Simulation summary

Within r²SCAN+D4, CaCdAl8O14 (C2) is found to have a unit cell volume of 585.1 Å³ and a number of atoms in the cell of 48. Au5Si (P-62m) was studied in PET-OMat-S (machine-learned potential), where its unit cell volume (Z = 1) equals 105.2 Å³. Within DFT (PBEsol), hexagonal close-packed palladium is found to have a unit cell volume (2 atoms) of 29.20 Å³ and a volume per atom of 14.60 Å³. Within AM05, Ta2O5 (tantalum pentoxide) (P-1) is found to have a unit cell volume of 96.47 Å³, a number of atoms in the cell of 7 and a volume per atom of 13.78 Å³. HfTiNbN3 (I4mm) was studied in HSE12s, where its unit cell volume (Z = 2) equals 126.5 Å³. Within DFT (PBEsol), YScAlN3 (C2/c) is found to have a unit cell volume (24 atoms) of 275.4 Å³. Within PET-MAD-S 1.6 (machine-learned potential), LaAu4 (I4/mmm) is found to have a unit cell volume of 216.4 Å³ and a number of atoms in the cell of 10. Zn2SeTe (R3m) was studied in DFT (r2SCAN), where its unit cell volume (hexagonal axes) equals 307.2 Å³ and its number of formula units Z equals 3.